{"formula": "silicon monoselenide", "sg": "Cmc2₁", "xc": "vdW-DF", "volume of the unit cell (Z = 4) [Å³]": 216.5}
{"formula": "CeAc₂NiO₆", "sg": "C2/m", "xc": "r2SCAN+U", "unit-cell volume [Å³]": 295.8, "number of atoms in the cell": 20}
{"formula": "HfNi4Hg", "sg": "F-43m", "xc": "SevenNet-l3i5 (machine-learned potential)", "cell volume (24 atoms) [Å³]": 322.1}
{"formula": "TiMo2Ge6", "sg": "C222", "xc": "r2SCAN meta-GGA", "unit cell volume [Å³]": 274.8, "number of atoms in the cell": 18}
{"formula": "Y₃Sc₅O₄", "sg": "C2", "xc": "GGA-PBEsol", "cell volume (24 atoms) [Å³]": 403.6}
{"formula": "Hg₂Zn₂S₃Se", "sg": "R3m", "xc": "Stillinger-Weber (force field)", "unit cell volume (hexagonal axes, 24 atoms) [Å³]": 558.2}
{"formula": "CsKNa₂Mg₄P₄", "sg": "I4mm", "xc": "PET-OMAD-S (machine-learned potential)", "unit-cell volume [Å³]": 594.5, "number of formula units Z": 2, "volume per atom [Å³]": 24.77}
{"formula": "Ba2LuTaO6", "sg": "Fm-3m", "xc": "PET-OMAD-S (machine-learned potential)", "unit cell volume (Z = 4) [Å³]": 584.9, "volume per atom [Å³]": 14.62}